First-principles data

With r2SCAN+U, we obtain for MgNi2O5 [P-1] a cell volume of 157.3 Å³ and a number of atoms in the cell of 16.